Calculated properties

Formula  Symmetry  System  Theory  Remark  Result
SbScSe2Te  Cm  -  HSE06+D3(BJ)  -  theoretical energy gap 0.9 eV
Sr-Ir-Cu compound SrIrCu3  Cmcm  -  r2SCAN  -  main component Vzz of the EFG tensor at Sr -7.49 ×10²¹ V/m²; EFG asymmetry (Sr) 0.31; abs(CQ) for Sr 55.2 MHz; highest ν_NQR(Sr) 9.13 MHz
Na3Cl  P4/mmm  -  r2SCAN+rVV10  elastically unstable  mass density 1.50 g/cm³
soda niter (NaNO3)  -  -  HSE06  -  theoretical energy gap 5.2 eV
antifluorite dimagnesium silicide  -  biaxial ε∥ = +1%, (111) plane  r2SCAN  -  frequency of the lowest Γ-point optical mode (negative values denote imaginary frequencies) 259.8 cm-1
Ag2RhF8  C2/m  -  PBEsol+U  -  position of the strongest infrared absorption band 571 cm-1; intensity of the strongest IR band 910 km/mol; infrared intensity sum 3010 km/mol; maximum polar-mode LO frequency ωLO 635 cm-1
K2TaBr6 (potassium tantalum bromide)  Fm-3m  -  PET-MAD-S 1.6 (machine-learned potential)  -  average volume per atom 32 Å³ per atom
RaCaSe2 (radium calcium selenide)  R-3m  -  optB88-vdW  -  formation energy -2.1 eV atom⁻¹
TmNi2B2C (thulium nickel borocarbide)  I4/mmm  -  r2SCAN  -  number of electrons in occupied 2p states per C atom 3.4; C 2p-band center vs. EF (occupied states) -5.18 eV
Ca2AgBiS4 (calcium silver bismuth sulfide)  Fmm2  -  r2SCAN  -  main Raman peak position 185 cm-1; area fraction of the most intense Raman line in per cent 20; Raman scattering efficiency S of the strongest mode 52000 ×10⁻⁹ per cm per sr; total Raman scattering efficiency 260000 ×10⁻⁹ per cm per sr; average high-frequency dielectric constant ε∞ 9.13
Rb2TiWN4 (rubidium titanium tungsten nitride)  I-4  biaxial ε∥ = +1%, (001) plane  HISS+SOC  -  theoretical energy gap 3.2 eV
CsFeMo2O8 (cesium iron molybdenum oxide)  P-3m1  -  r2SCAN+U  -  maximum local spin magnetic moment μ_spin within a sphere 4.05 Bohr magnetons